Computed values

Task: estimate the SevenNet-l3i5 (machine-learned potential) result for C3HfN3Nb2Zr3 (#157).
Answer: volume of the conventional unit cell (Z = 1) 145.7 Å³ and volume per atom 12.14 Å³

Task: estimate the r2SCAN result for Co5Pt (Cmmm).
Answer: volume of the unit cell 141.0 Å³ and number of atoms in the cell 12

Q: What does PET-OMAD-S (machine-learned potential) give for Al3Rh2Ti (#123)?
A: The cell volume is 84.49 Å³ and the number of atoms in the cell is 6.

Q: What does HSE06 give for GeMg2Se4 (#121)?
A: The conventional cell volume (Z = 2) is 388.6 Å³.

Task: estimate the PET-OMat-S (machine-learned potential) result for Co2Si-type dinickel germanide.
Answer: volume of the conventional unit cell (Z = 4) 142.8 Å³

Task: estimate the r2SCAN result for AlGa2InO6 (#8).
Answer: conventional cell volume 224.2 Å³ and number of formula units Z 2

Q: What does PBEsol give for N5Nb2TaTi2 (#12)?
A: The volume of the unit cell (20 atoms) is 200.9 Å³.

Task: estimate the r2SCAN+rVV10 result for Ge2SSe (#2).
Answer: volume of the unit cell 359.0 Å³ and number of formula units Z 4

Task: estimate the SevenNet-0 (machine-learned potential) result for GeSc2Se2Te2 (#44).
Answer: unit cell volume 377.7 Å³, number of formula units Z 2 and volume per atom 26.98 Å³

Q: What does r2SCAN+rVV10 give for Ag2BaCdSb2 (#166)?
A: The cell volume V (hexagonal axes, 36 atoms) is 992.2 Å³ and the volume per atom is 27.56 Å³.

Q: What does r2SCAN give for ScIrTe (F-43m)?
A: The unit cell volume (12 atoms) is 250.3 Å³.

Task: estimate the HSE06 result for AlFe3Mn2S8 (#166).
Answer: unit cell volume (hexagonal axes, Z = 3) 795.4 Å³

Task: estimate the MACE-MPA-0+D3(BJ) (machine-learned potential) result for AsGaIn3P3 (#6).
Answer: conventional cell volume (8 atoms) 201.1 Å³ and volume per atom 25.14 Å³

Q: What does rSCAN give for Pb2SeS (P4/mmm)?
A: The cell volume V is 111.6 Å³, the number of formula units Z is 1 and the volume per atom is 27.90 Å³.

Task: estimate the SevenNet-0 (machine-learned potential) result for HfN3Ti2 (#139).
Answer: volume of the conventional unit cell (Z = 2) 125.3 Å³

Q: What does PBEsol give for Nb4SSe3 (#187)?
A: The unit cell volume is 135.1 Å³ and the number of formula units Z is 1.

Task: estimate the r2SCAN result for ReTa6W3 (#11).
Answer: volume of the unit cell (20 atoms) 337.4 Å³

Q: What does PET-OMat-S (machine-learned potential) give for Ge2LuPd5 (#71)?
A: The unit cell volume is 275.1 Å³ and the number of formula units Z is 2.

Q: What does PET-OMAD-S (machine-learned potential) give for GeTa2W3 (#65)?
A: The unit cell volume is 192.0 Å³, the number of atoms in the cell is 12 and the volume per atom is 16.00 Å³.

Q: What does r2SCAN give for LuNb3O6 (P-62m)?
A: The conventional cell volume (Z = 1) is 125.6 Å³.

Task: estimate the HSE12 result for vanadium digermanide (VGe2) (#62).
Answer: volume of the unit cell (12 atoms) 178.8 Å³

Q: What does r2SCAN give for F7Rb3Si (#127)?
A: The unit cell volume is 361.7 Å³ and the number of atoms in the cell is 22.

Task: estimate the PBE+D3(BJ) result for bismuth(III) bromide (BiBr3) (#14).
Answer: unit cell volume (16 atoms) 570.5 Å³ and volume per atom 35.66 Å³

Q: What does SG4 give for Ca5Ge2MgO2 (#44)?
A: The cell volume is 391.9 Å³, the number of atoms in the cell is 20 and the volume per atom is 19.60 Å³.